DFT results

We ran LDA on MgSi2 (R-3m, rhombohedral) and found that its cell volume V (hexagonal axes) is 166.9 Å³, its number of formula units Z is 3 and its volume per atom is 18.54 Å³.
We ran PBEsol on TaVRuAl (F-43m) and found that its conventional cell volume (Z = 4) is 235.4 Å³.
We ran PBEsol on In2Al2N3P (Cm, monoclinic) and found that its conventional cell volume (16 atoms) is 240.5 Å³ and its volume per atom is 15.03 Å³.
When Hf2TaVO6 (P-1, triclinic) is calculated with PBE, the cell volume V (20 atoms) is 277.8 Å³.
When Ba5Sb2OTe (P4/mmm, tetragonal) is calculated with r²SCAN, the unit cell volume (Z = 1) is 349.0 Å³.
When B2 ruthenium aluminide (Pm-3m, cubic) is calculated with CHGNet 0.3.0 (machine-learned potential), the cell volume (2 atoms) is 26.96 Å³.
We ran r²SCAN on CuAl3O6 (Pna2_1, orthorhombic) and found that its unit cell volume is 368.4 Å³ and its number of formula units Z is 4.
We ran r²SCAN on Li4IrO5 (P-1, triclinic) and found that its volume of the conventional unit cell (Z = 2) is 175.4 Å³.
When Li9NS3 (Pm-3m) is calculated with r²SCAN, the unit cell volume is 163.1 Å³, the number of atoms in the cell is 13 and the volume per atom is 12.54 Å³.
We ran PBEsol on RbTaCl6 (R-3m) (remark: doubtful: two programs disagree under PBEsol) and found that its volume of the conventional unit cell (hexagonal axes, Z = 3) is 704.6 Å³ and its volume per atom is 29.36 Å³.
When Cd2Zn6S7Se (P3m1, trigonal) is calculated with PBEsol, the cell volume is 333.4 Å³ and the number of formula units Z is 1.
We ran HSE06 on In2Ir2O7 (Fd-3m, cubic) and found that its cell volume V (88 atoms) is 991.9 Å³.
We ran HSE06 on Li2VF5 (C2/c, monoclinic) and found that its cell volume V is 340.2 Å³, its number of atoms in the cell is 32 and its volume per atom is 10.63 Å³.
When Ti2V2Mo6ZnGe3C8 (Aem2) is calculated with r²SCAN, the unit cell volume (Z = 4) is 1027 Å³ and the volume per atom is 11.67 Å³.
When Cd2Mg3S3Se2 (R3m, rhombohedral) is calculated with LDA, the unit-cell volume (hexagonal axes, 30 atoms) is 722.5 Å³ and the volume per atom is 24.08 Å³.
When rammelsbergite (NiAs2) (Pnnm) is calculated with rev-vdW-DF2, the unit cell volume is 100.8 Å³, the number of formula units Z is 2 and the volume per atom is 16.80 Å³.